Computed values

Within r2SCAN, BaIrSi in Cmce is found to have a density of states at the Fermi level of 0.36 per eV per atom. Y2FeSi2 in Immm was studied in r2SCAN, where its density of states at the Fermi level equals 0.46 per eV per atom. Within r2SCAN, BaNi2Al3 in Cmcm is found to have a density of states at the Fermi level of 0.45 per eV per atom. ScPd6In8 in R-3 was studied in r2SCAN, where its density of states at the Fermi level equals 0.27 per eV per atom. Na2MgRh2O6 in C2/m was studied in r2SCAN, where its density of states at the Fermi level equals 0.18 per eV per atom. TbNi3Ga2 in P6/mmm was studied in r2SCAN, where its density of states at the Fermi level equals 0.47 per eV per atom. ScCr2B6 in Immm was studied in r2SCAN, where its density of states at the Fermi level equals 0.36 per eV per atom. Within r2SCAN, Ca2La3Pd2 in C2/m is found to have a density of states at the Fermi level of 0.73 per eV per atom. CaMgAu4Zn2 in R-3m was studied in r2SCAN, where its density of states at the Fermi level equals 0.31 per eV per atom. AgGa6Al3 in Cmc21 was studied in r2SCAN, where its density of states at the Fermi level equals 0.28 per eV per atom. Within r2SCAN, Pt3CuAl in Cmcm is found to have a density of states at the Fermi level of 0.38 per eV per atom. Zr5In3 in Fmmm was studied in r2SCAN, where its density of states at the Fermi level equals 0.81 per eV per atom. LaYRu2Zn in Imm2 was studied in r2SCAN, where its density of states at the Fermi level equals 0.53 per eV per atom. Y2Fe5Al5 in Pmmm was studied in r2SCAN, where its density of states at the Fermi level equals 0.53 per eV per atom. Within r2SCAN, Zr2VAg in P4/mmm is found to have a density of states at the Fermi level of 0.78 per eV per atom. Ti2NiPdAu2Al2 in P-4m2 was studied in r2SCAN, where its density of states at the Fermi level equals 0.58 per eV per atom. Ca2LaMn2O7 in I4/mmm was studied in r²SCAN+U, where its density of states at the Fermi level equals 0.066 per eV per atom. Sc3PdAl2 in P4/mmm was studied in r2SCAN, where its density of states at the Fermi level equals 0.41 per eV per atom. Ta11Nb in Cmmm was studied in r2SCAN, where its density of states at the Fermi level equals 1.25 per eV per atom. Sc4GeAs2S in P2/m was studied in r2SCAN, where its density of states at the Fermi level equals 0.15 per eV per atom. Within r2SCAN, Ag4Bi3InS8 in R-3m is found to have a density of states at the Fermi level of 0.041 per eV per atom. Within r2SCAN, ZrSe in Pnma is found to have a density of states at the Fermi level of 0.31 per eV per atom. Within r2SCAN, Nb13In2 in P-1 is found to have a density of states at the Fermi level of 0.94 per eV per atom. Within r²SCAN+rVV10, La6BiSe5 in C2/m is found to have a density of states at the Fermi level of 0.52 per eV per atom. Within r2SCAN, Sc4Ga5Si2 in P2/m is found to have a density of states at the Fermi level of 0.45 per eV per atom. Within r2SCAN, Sr4Pt in Pm-3m is found to have a density of states at the Fermi level of 0.65 per eV per atom. Within r2SCAN, SrNi2Sn in R-3m is found to have a density of states at the Fermi level of 0.56 per eV per atom. Sc5InGa3 in P63/mcm was studied in r2SCAN, where its density of states at the Fermi level equals 0.72 per eV per atom. Within r2SCAN, rocksalt ThGe is found to have a density of states at the Fermi level of 0.24 per eV per atom. ZrRuPdIn in F-43m was studied in r2SCAN, where its density of states at the Fermi level equals 0.73 per eV per atom. Ag2TeSe2 in C2/m was studied in r²SCAN+rVV10, where its density of states at the Fermi level equals 0.21 per eV per atom. Within r²SCAN+rVV10, Sr10As4O3 in I4/mmm is found to have a density of states at the Fermi level of 0.36 per eV per atom.